{"formula": "CsI2", "sg": "I4/mmm, no. 139", "xc": "r²SCAN with spin–orbit coupling", "spin-orbit-induced spin splitting in the valence band [meV]": 0.00, "valence-band spin-splitting coefficient α [eV Å]": 0.00, "conduction band spin-splitting energy [meV]": 0.00, "conduction-band spin-splitting coefficient α [eV Å]": 0.00}